Ti₃Ru₂Cu in No. 164, at the lattice parameters of Ti₃Co₂Cu
functional: LAK
calculated VBM–CBM gap: 0.00 eV